First-principles data

compound	space group	system	method	remark	Seebeck coefficient at 900 K (doping 1e+18 per cm³) [μV/K]	Seebeck coefficient at 900 K (doping 1e+19 per cm³) [μV/K]	Seebeck coefficient at 900 K (doping 1e+20 per cm³) [μV/K]	Seebeck coefficient at 900 K (doping 1e+21 per cm³) [μV/K]
MgZrO<sub>3</sub> (magnesium zirconate)	R3c, No. 161	n-type conduction	HSE06+SOC	-	-860	-661	-463	-265
WSr<sub>2</sub>O<sub>5</sub>	Pnma, No. 62	hole carriers	HSE06+SOC	-	833	634	436	240
Na<sub>3</sub>SbO<sub>4</sub> (sodium orthoantimonate)	P2/c, No. 13	hole carriers	HSE06+SOC	The holes are so heavy that they may hop rather than move in bands, which the calculation assumes	874	676	477	278
chalcopyrite SnBeP<sub>2</sub>	-	n-type conduction	HSE06+SOC	-	-633	-436	-249	-120
SnAg<sub>2</sub>Te<sub>2</sub>Se	Cmc2<sub>1</sub>, No. 36	n-type conduction	r2SCAN+SOC	The undoped crystal's own electrons and holes change the coefficient by 10 μV/K or more up to 10¹⁸ per cm³ at 300 K, up to 10¹⁹ at 600 K and up to 10¹⁹ at 900 K, and the second set's often at heavier doping and lower temperature too. Those values hang on the gap, and on giving electrons and holes the same relaxation time. r2SCAN usually makes a gap too narrow. HSE06 gives these bands a gap of 0.37 eV	-82	-105	-142	-72
Bi2SnSe4	R-3m	holes	HSE06+SOC	-	36	105	300	152
TiMg<sub>3</sub>BaN<sub>4</sub>	Cm, No. 8	hole carriers	HSE06+SOC	-	788	589	393	207
Sc2VO4(AsO4)	I-4m2	electrons	r2SCAN+SOC	-	-740	-542	-346	-167
Hf2ZrNi4Sb4	I-42m	electrons	HSE06+SOC	-	-257	-482	-304	-133
DyLiO<sub>2</sub>	Pnma, No. 62	hole carriers	r2SCAN+SOC	The holes are so heavy that they may hop rather than move in bands, which the calculation assumes	893	695	497	299
Cu3NbSeS3	R3m	electrons	r2SCAN+SOC	-	-750	-552	-354	-162
Zn<sub>2</sub>CaN<sub>2</sub>	P-3m1, No. 164	hole carriers	r2SCAN+SOC	-	693	504	310	148
Sc<sub>4</sub>Se<sub>5</sub>S	C2/m, No. 12	n-type conduction	r2SCAN+SOC	The undoped crystal's own electrons and holes change the coefficient by 10 μV/K or more up to 10²⁰ per cm³ at 300 K, up to 10²⁰ at 600 K and up to 10²⁰ at 900 K, and the second set's often at heavier doping and lower temperature too. Those values hang on the overlap, and on giving electrons and holes the same relaxation time. r2SCAN can close a real gap. HSE06 gives these bands a gap of 0.40 eV	-27	-30	-57	-38
SrMg2Sb2	P-3m1	holes	r2SCAN+SOC	The undoped crystal's own electrons and holes change the coefficient by 10 μV/K or more up to 10¹⁸ per cm³ at 900 K, and the second set's often at heavier doping and lower temperature too. Those values hang on the gap, and on giving electrons and holes the same relaxation time. r2SCAN usually makes a gap too narrow. HSE06 gives these bands a gap of 1.27 eV	578	395	208	77
Zn4P6ON12	I-43m	holes	HSE06+SOC	-	830	632	433	235
SnP<sub>2</sub>Se<sub>3</sub>S<sub>3</sub>	R3, No. 146	n-type conduction	HSE06+SOC	-	-624	-429	-253	-112